Ca$_{8}$PtIn$_{2}$ in P$\bar{1}$ was studied in HSEsol, where its DOS within ~0.4 eV of E$_{F}$ equals 0.579 states/eV per atom.

Within r2SCAN with HSE06 band edges, a Cl-for-O substitution ($\mathrm{Cl_{O}}$) in Ge(TeO$_{3}$)$_{2}$ in P2$_{1}$/c (4e site at (0.19, 0.09, 0.24), most favorable growth conditions for the defect) is found to have a defect formation energy E^f for a mid-gap Fermi level of 1.77 eV.

Sr$_{2}$CuAgP$_{2}$ in P$\bar{6}$m2 was studied in r²SCAN, where its conduction-band effective mass equals 0.76 mₑ.

Within r²SCAN, Ba$_{3}$Pt$_{4}$Zn$_{4}$ in I$\bar{4}$3m is found to have a real part of the dielectric constant at a wavelength of 633 nm of 8.8 and an ε$_{2}$ at 633 nm of 16.

Within r2SCAN and HSE06, GdMoO$_{4}$Cl in C2/m is found to have a position of the strongest infrared absorption band of 765 cm⁻¹, an integrated molar absorption coefficient of the strongest IR band of 1533 km/mol, a total infrared absorption intensity of 5579 km/mol and a largest ω$_{LO}$ among the polar modes of 1000 cm⁻¹.

Within PET-MAD-S 1.6 (machine-learned potential), Pb$_{4}$GeSn$_{3}$ in Cmm2 (+3.6% uniaxial strain parallel to [001]) is found to have a frequency of the lowest Γ-point optical mode (negative values denote imaginary frequencies) of 20.63 cm⁻¹.

Within r²SCAN, Ti$_{2}$O(PO$_{4}$)$_{2}$ in C2/m is found to have a rate of change of the band gap with pressure of 19.3 meV/GPa, a theoretical slope of E$_{g}$ versus the natural logarithm of volume of -1.68 eV, a theoretical direct band gap deformation potential ∂E$_{g}$,dir/∂ln V of -0.21 eV and a bulk modulus of 87.1 GPa.

CuPt-ordered Ga$_{2}$AsP in R3m was studied in DD-r2SCANH with spin-orbit coupling, where its theoretical VBM–CBM gap equals 1.84 eV. When GaP0.5As0.5 (alloy, F-43m) is measured, the band gap is 2.05 eV.

YMgRh$_{2}$Si$_{2}$ in P$\bar{3}$m1 was studied in r²SCAN, where its main component V$_{zz}$ of the EFG tensor at Rh equals 2.51 ×10²¹ V/m², its EFG asymmetry parameter η at the Rh site equals 0.00, its main component V$_{zz}$ of the EFG tensor at Si equals -0.58 ×10²¹ V/m² and its EFG asymmetry parameter η at the Si site equals 0.00.

TiCoIrAl in Pmmm was studied in HISS, where its DOS within ~0.2 eV of E$_{F}$ equals 0.178 states/eV per atom, its electron spin polarization in an energy window around E$_{F}$ equals 83.74 % and its largest single-site spin moment (m$_{max}$) equals 1.672 Bohr magnetons.

The (010) surface of BaCa(BO$_{3}$)F in Cm (O-terminated, with CaF beneath) was studied in r²SCAN, where its Δz of surface O (positive away from the slab center) equals -0.30 Å.

La$_{4}$IrCu in P2$_{1}$/m was studied in r²SCAN, where its R(450 nm) equals 44 %, its R(550 nm) equals 59 %, its R(633 nm) equals 65 % and its R(650 nm) equals 66 %.

Si$_{2}$N$_{2}$O in Cmc2$_{1}$ (sheared by +2.4% between the [100] and [001] axes) was studied in TM, where its E$_{strain}$ equals 1.237 meV per atom and its shear component of the stress tensor equals 1.387 GPa.

Within r2SCAN+SOC, Tl$_{2}$VBr$_{5}$Cl in I4mm is found to have a m$_{orb}$(V) for M ∥ c of 0.036 Bohr magnetons and an orbital moment μ$_{L}$ of V with magnetisation parallel to [110] of -0.046 Bohr magnetons.

Mg3SSeTe in Cm, no. 8 was studied in r²SCAN, where its hole effective mass m$_{h}$* harmonically averaged over directions equals 0.700 mₑ.

Within r2SCAN+rVV10, K2TlI3 in Immm is found to have an energy above the convex hull of 8 meV per atom, a cohesion energy of 2.79 eV atom⁻¹, a calculated density of 4.30 g/cc and a heat of formation with spin-orbit effects included of -1.324 eV atom⁻¹.

KCa$_{7}$(O$_{2}$)$_{8}$ in P1 was studied in r2SCAN0, where its theoretical VBM–CBM gap equals 2.70 eV.

kröhnkite-type Na$_{2}$Cd(SeO$_{4}$)$_{2}$·2H$_{2}$O was studied in r²SCAN, where its phonon free energy at 50 K equals 118 meV per atom, its phonon free energy at 100 K equals 116 meV per atom, its phonon free energy at 200 K equals 105 meV per atom, its phonon free energy at 298 K equals 88 meV per atom, its phonon free energy at 600 K equals 4 meV per atom and its phonon free energy at 1000 K equals -156 meV per atom.

Within r²SCAN, NiPdSi$_{2}$ in P2$_{1}$/m is found to have an enthalpy of formation of -0.46 eV atom⁻¹.

Within r²SCAN, MnSnSb in Fmmm is found to have a R(450 nm) of 62 %, a R(550 nm) of 64 %, a R(633 nm) of 68 % and a R(650 nm) of 68 %.

Within HSE, C14H11ClN2O in P-1 is found to have a theoretical VBM–CBM gap of 4.02 eV.

GaTiV$_{2}$O$_{6}$ in R3 was studied in r2SCAN+U, where its rate of change of the band gap with pressure equals -1.4 meV/GPa, its theoretical slope of E$_{g}$ versus the natural logarithm of volume equals 0.28 eV, its theoretical direct band gap deformation potential ∂E$_{g}$,dir/∂ln V equals 0.20 eV, its logarithmic derivative of the magnetic moment with respect to volume equals 0.23 and its bulk modulus equals 208 GPa.

Within r²SCAN, PtAl$_{3}$ in P2$_{1}$/m is found to have a platinum 5d density of states at the Fermi energy per eV per platinum atom of 0.12 and an aluminum 3p density of states at the Fermi energy per eV per aluminum atom of 0.19.

MgTaPd$_{14}$ in P4/mmm was studied in r²SCAN, where its resistivity–mean free path product along the worst axis equals 14.2 ×10⁻¹⁶ Ω m².

Mg$_{3}$BN$_{3}$ in P4/mmm was studied in r²SCAN, where its conduction-band effective mass equals 0.32 mₑ.

Within r²SCAN, Y$_{2}$Pd$_{3}$Ga$_{9}$ in C2/c is found to have a density of states at the Fermi energy of 0.42 per eV per atom.

Ni$_{3}$Zn$_{4}$Ge$_{4}$ in P$\bar{4}$3m was studied in r²SCAN, where its theoretical VBM–CBM gap equals 0.00 eV.

GeSiC$_{2}$ in P$\bar{6}$m2 was studied in r2SCAN+D3(BJ), where its frequency of the lowest Γ-point optical mode (negative values denote imaginary frequencies) equals 38.92 cm⁻¹.

Within r²SCAN, the 119Sn Mössbauer spectrum of La$_{2}$CuSnS$_{5}$ in Cmc2$_{1}$ is found to have a Sn isomer shift δ (vs. CaSnO$_{3}$ or SnO$_{2}$) of 2.88 mm/s, a Mössbauer quadrupole splitting of tin of 0.28 mm/s, a main component V$_{zz}$ of the EFG tensor at Sn of -3.37 ×10²¹ V/m² and an EFG asymmetry parameter η at the Sn site of 0.12.

Within r²SCAN, Ta$_{3}$VCr$_{7}$Al in P3m1 is found to have an ε″ (interband, 0.5 eV) of 68, an ε″ (interband, 0.75 eV) of 60, an ε″ (interband, 1 eV) of 53, an ε″ (interband, 1.25 eV) of 44, an ε″ (interband, 1.5 eV) of 37 and an ε″ (interband, 2 eV) of 34.

Ba$_{2}$(C$_{3}$O$_{3}$N$_{3}$)(OCN) in P$\bar{1}$ (calculated at 300 K) was studied in r²SCAN, where its phononic part of the thermal conductivity for heat flow along the crystallographic a axis equals 1.1 W/(m K).

Within r2SCAN+U+rVV10, CoTa2O7 in P1 (remark: the magnetic order is undecided) is found to have a net magnetization of 0.00 μB/atom.